Simulation summary

Task: estimate the r2SCAN result for LuCuSe₂ (space group No. 166).
Answer: unit cell volume (hexagonal axes, 12 atoms) 328.7 Å³